CB electrons in LiGe (space group I4₁/a, no. 88) was studied in HSE06 + spin-orbit coupling, where its thermopower S with 1e+18 carriers/cm³ at 600 K equals -6 uV/K, its thermopower S with 1e+19 carriers/cm³ at 600 K equals -9 uV/K, its thermopower S with 1e+20 carriers/cm³ at 600 K equals -33 uV/K and its thermopower S with 1e+21 carriers/cm³ at 600 K equals -73 uV/K.